DFT results

Compound, Symmetry, Functional, Remark, Result
Ti3Ag5, Amm2, HSE12, another spin order may be lower, total magnetic moment 4.71 μB per formula unit
Cu2InSe2S, C2/m, DFT-HSE06, -, net moment 0.00 μB/formula unit
Ca3Mg4Si4, "Immm, orthorhombic", DFT-r2SCAN, -, net magnetic moment 0.00 μB per formula unit
Lu2Co9Pt7, "I4/mmm, tetragonal", DFT-PBEsol, the magnetic order is undecided, total magnetic moment 16.18 μB/formula unit